DFT results

With r²SCAN, we obtain for Li3YMn2Zr2N6 [P3m1] (remark: not an altermagnet) a current spin polarization along the optimal direction of 0.00 %, a largest altermagnetic band splitting of 0.00 eV and an average altermagnetic spin splitting of 0.000 eV. With r2SCAN+U, we obtain for Cu3ZnBeO5 [Pmna] (remark: not an altermagnet) a current spin polarization along the optimal direction of 0.00 %, a largest altermagnetic band splitting of 0.00 eV and an average altermagnetic spin splitting of 0.000 eV. Calculations on intermetallic Y2CoNi [I4_1md] with r²SCAN yield a current spin polarization along the optimal direction of 23 %, a largest altermagnetic band splitting of 0.44 eV, an average altermagnetic spin splitting of 0.096 eV and an E(lowest non-altermagnetic order) − E(lowest altermagnetic order) of 4.2 meV per magnetic atom.